Computed values

According to PBEsol + SOC, La₂NiPt₃Si₄ in P-4m2 has a temperature coefficient of resistance (TCR) at room temperature of 0.36 % per K, a specific electrical resistance at 77 K of 9.8 μΩ·cm, a 300 K resistivity of a 8 nm line along the most conductive of the three axes of 49 μΩ·cm, a current-weighted electron mean free path at room temperature of 2.8 nm, a Drude relaxation time at room temperature of 6.0 fs and an electronic contribution to the thermal conductivity at room temperature (Wiedemann–Franz law) of 14 W/(m·K).
According to DFT-r2SCAN, Ta in P-42₁m has a temperature coefficient of resistance (TCR) at room temperature of 0.35 % per K, a specific electrical resistance at 77 K of 38 μΩ·cm, a 300 K resistivity of a 8 nm line along the most conductive of the three axes of 190 μΩ·cm, a current-weighted electron mean free path at room temperature of 1.9 nm, a Drude relaxation time at room temperature of 7.1 fs and an electronic contribution to the thermal conductivity at room temperature (Wiedemann–Franz law) of 3.7 W/(m·K).
According to DFT-r2SCAN, alpha-Ce in Fm-3m has a temperature coefficient of resistance (TCR) at room temperature of 0.34 % per K, a specific electrical resistance at 77 K of 3.3 μΩ·cm, a 300 K resistivity of a 8 nm line along the most conductive of the three axes of 28 μΩ·cm, a current-weighted electron mean free path at room temperature of 6.3 nm, a Drude relaxation time at room temperature of 14 fs and an electronic contribution to the thermal conductivity at room temperature (Wiedemann–Franz law) of 46 W/(m·K).
According to DFT-r2SCAN, Sm₃Rh₂ in R-3 has a temperature coefficient of resistance (TCR) at room temperature of 0.34 % per K, a specific electrical resistance at 77 K of 38 μΩ·cm, a 300 K resistivity of a 8 nm line along the most conductive of the three axes of 210 μΩ·cm, a current-weighted electron mean free path at room temperature of 2.3 nm, a Drude relaxation time at room temperature of 7.6 fs and an electronic contribution to the thermal conductivity at room temperature (Wiedemann–Franz law) of 4.3 W/(m·K).
According to DFT-r2SCAN, Sr₂Ca₂In₂N in I4₁/amd has a temperature coefficient of resistance (TCR) at room temperature of 0.35 % per K, a specific electrical resistance at 77 K of 12 μΩ·cm, a 300 K resistivity of a 8 nm line along the most conductive of the three axes of 68 μΩ·cm, a current-weighted electron mean free path at room temperature of 7.8 nm, a Drude relaxation time at room temperature of 16 fs and an electronic contribution to the thermal conductivity at room temperature (Wiedemann–Franz law) of 13 W/(m·K).
At the DFT-r2SCAN level, Sc₂Mg₂Ag in I4/mmm shows a temperature coefficient of resistance (TCR) at room temperature of 0.35 % per K, a specific electrical resistance at 77 K of 6.2 μΩ·cm, a 300 K resistivity of a 8 nm line along the most conductive of the three axes of 36 μΩ·cm, a current-weighted electron mean free path at room temperature of 5.2 nm, a Drude relaxation time at room temperature of 9.5 fs and an electronic contribution to the thermal conductivity at room temperature (Wiedemann–Franz law) of 24 W/(m·K).
According to DFT-r2SCAN, Sc₃NiZn₂ in P4/mmm has a temperature coefficient of resistance (TCR) at room temperature of 0.35 % per K, a specific electrical resistance at 77 K of 4.9 μΩ·cm, a 300 K resistivity of a 8 nm line along the most conductive of the three axes of 30 μΩ·cm, a current-weighted electron mean free path at room temperature of 4.1 nm, a Drude relaxation time at room temperature of 7.9 fs and an electronic contribution to the thermal conductivity at room temperature (Wiedemann–Franz law) of 28 W/(m·K).
At the DFT-r2SCAN level, Y₂Au in Pnma shows a temperature coefficient of resistance (TCR) at room temperature of 0.35 % per K, a specific electrical resistance at 77 K of 19 μΩ·cm, a 300 K resistivity of a 8 nm line along the most conductive of the three axes of 100 μΩ·cm, a current-weighted electron mean free path at room temperature of 3.1 nm, a Drude relaxation time at room temperature of 9.1 fs and an electronic contribution to the thermal conductivity at room temperature (Wiedemann–Franz law) of 7.7 W/(m·K).
At the DFT-r2SCAN level, Y₂GaP in Cmcm shows a temperature coefficient of resistance (TCR) at room temperature of 0.37 % per K, a specific electrical resistance at 77 K of 5.9 μΩ·cm, a 300 K resistivity of a 8 nm line along the most conductive of the three axes of 45 μΩ·cm, a current-weighted electron mean free path at room temperature of 7.4 nm, a Drude relaxation time at room temperature of 14 fs and an electronic contribution to the thermal conductivity at room temperature (Wiedemann–Franz law) of 19 W/(m·K).
According to DFT-r2SCAN, NdIrSi₃ in I4mm has a temperature coefficient of resistance (TCR) at room temperature of 0.39 % per K, a specific electrical resistance at 77 K of 3.5 μΩ·cm, a 300 K resistivity of a 8 nm line along the most conductive of the three axes of 49 μΩ·cm, a current-weighted electron mean free path at room temperature of 7.8 nm, a Drude relaxation time at room temperature of 11 fs and an electronic contribution to the thermal conductivity at room temperature (Wiedemann–Franz law) of 26 W/(m·K).
According to DFT-r2SCAN, LuNi₂Al₃ in P6/mmm has a temperature coefficient of resistance (TCR) at room temperature of 0.38 % per K, a specific electrical resistance at 77 K of 1.9 μΩ·cm, a 300 K resistivity of a 8 nm line along the most conductive of the three axes of 18 μΩ·cm, a current-weighted electron mean free path at room temperature of 13 nm, a Drude relaxation time at room temperature of 19 fs and an electronic contribution to the thermal conductivity at room temperature (Wiedemann–Franz law) of 51 W/(m·K).
At the DFT-r2SCAN level, Hf₄AlC₂S in P-6m2 shows a temperature coefficient of resistance (TCR) at room temperature of 0.39 % per K, a specific electrical resistance at 77 K of 2.6 μΩ·cm, a 300 K resistivity of a 8 nm line along the most conductive of the three axes of 32 μΩ·cm, a current-weighted electron mean free path at room temperature of 16 nm, a Drude relaxation time at room temperature of 25 fs and an electronic contribution to the thermal conductivity at room temperature (Wiedemann–Franz law) of 37 W/(m·K).
At the DFT-r2SCAN level, PrPtSb in P6₃mc shows a temperature coefficient of resistance (TCR) at room temperature of 0.34 % per K, a specific electrical resistance at 77 K of 12 μΩ·cm, a 300 K resistivity of a 8 nm line along the most conductive of the three axes of 87 μΩ·cm, a current-weighted electron mean free path at room temperature of 9.6 nm, a Drude relaxation time at room temperature of 15 fs and an electronic contribution to the thermal conductivity at room temperature (Wiedemann–Franz law) of 13 W/(m·K).